- GaBNP (space group P3m1), at 6 GPa: r²SCANh theoretical smallest direct gap 1.483 eV
- TaInSe$_4$ (space group C2/m): r²SCAN+rVV10 reflectance (450 nm) 31 %, reflectance (550 nm) 44 %, reflectance (633 nm) 43 %, reflectance (650 nm) 43 %
- BaMoO4 (space group C2/m): r2SCAN meta-GGA distance to the next valence band 0.23 eV
- V6NiSi (space group Pm-3): r2SCAN meta-GGA magnetisation 0.32 T, spin polarisation at Fermi level 38 %
- MgSr$_2$AsP (space group Cmc2$_1$): r²SCAN with spin–orbit coupling undoped Seebeck coefficient (a, 900 K) -398 μV/K, undoped Seebeck coefficient (b, 900 K) -262 μV/K, undoped Seebeck coefficient (c, 900 K) -394 μV/K
- Na$_5$PS$_4$F$_2$ (space group Amm2): HSE06 hybrid DFT theoretical band gap 3.66 eV
- VTi$_2$ZrGe$_2$ (space group P4mm): optPBE-vdW density of states within about 0.2 eV of the Fermi level 0.965 states/eV per atom
- In$_3$Y$_2$Sr (space group P4/mmm): r2SCAN meta-GGA permittivity at 633 nm (ε1) -4.6, permittivity at 633 nm (ε2) 21
- P21/m V2O5(001) on P63mc CdSe(10-10): r²SCAN+rVV10 with HSE06 band edges valence offset (film less substrate) -2.31 eV, conduction offset (film less substrate) -0.93 eV
- CuCeRaS$_3$ (space group Cmcm): r²SCAN+rVV10 net magnetic moment 0.00 μB/atom
- Au$_2$La (space group P6/mmm): r2SCAN meta-GGA resistivity rise at 300 K 0.34 % per K, resistivity at 77 K 7.5 μΩ cm, resistivity of 8nm wire along best of three axes at 300 K 39 μΩ cm, current weighted mean free path at 300 K 4.5 nm, Drude lifetime at 300 K 6.1 fs, electronic thermal conductivity by Wiedemann Franz at 300 K 23 W/(m K)
- AgAsTeO$_6$ (space group P-31c), silicon on the arsenic site (SiAs): r²SCAN with HSE06 band edges (remark: further charges may be stable) transition level above valence band (0/-1) 0.65 eV, transition level below conduction band (0/-1) 1.46 eV
- monoclinic dibarium magnesium disilicate, aluminum on the silicon site (AlSi), in the growth that favours it most: r²SCAN with HSE06 band edges (remark: further charges may be stable) formation energy with Fermi level in mid gap 0.34 eV
- Zr$_3$Sb (space group I-4), (100) slab, ZrSb termination above Zr: r2SCAN meta-GGA work function 3.50 eV
- HgBi2 (space group P-3m1): r²SCAN+rVV10 (remark: with spin-orbit coupling) energy above competing phases 61 meV/atom
- LaBO3 (space group C2/c): HSE06 hybrid DFT theoretical band gap 6.56 eV